Computed values

hybrid DFT (HSE06) run on trigonal CsNiGaF6 (space group #149) finished: maximum absolute site-projected moment within Ni spheres = 1.76 μB
r²SCAN+rVV10 with HSE06 band edges run on orthorhombic La2AuScTe5 (space group #36), lanthanum vacancy (V(La)), 4a site at (0, 0.12, 0.38) finished: (−/0) defect level above the top of the valence band = 0.01 eV, (−/0) defect level below the bottom of the conduction band = 0.44 eV, (2−/−) defect level above the top of the valence band = 0.03 eV, (2−/−) defect level below the bottom of the conduction band = 0.42 eV, (3−/2−) defect level above the top of the valence band = 0.07 eV, (3−/2−) defect level below the bottom of the conduction band = 0.37 eV